DFT results

1. monoclinic TaVO5 (tantalum vanadium oxide) (space group #14), (100) facet, outermost layer O, subsurface V and 2 O and, on the other side, outermost layer O, subsurface V and O: r2SCAN averaged surface energy E_surf 0.61 J/m2, E_SS − E_V (filled surface states) 0.25 eV, half the trace of the mean surface stress tensor (tensile positive) 0.0 N/m
2. cubic intermetallic Mn2NbAl (space group #225): r2SCAN ε_1 at 633 nm 1.8, imaginary dielectric function ε_2(633 nm) 17